First-principles data

Ca₅Au₂Ge₂ in Cmce, orthorhombic was studied in r²SCAN, where its energy above the convex hull equals 57 meV atom⁻¹, its E_coh equals 3.51 eV/atom, its electronic DOS g(EF) equals 0.49 per eV per atom, its Sommerfeld constant without mass enhancement equals 10.44 mJ/(mol K²), its calculated density equals 5.21 g cm⁻³ and its formation energy per atom including spin-orbit coupling equals -0.734 eV/atom.